DFT results

Crystal	Space group	Theory	Magnetic moment [μB/formula unit]
Ti15RuS32	R-3m	r2SCAN	1.66
rhombohedral Nb4Ta2Ba7O21	R-3m, #166	r2SCAN	0.72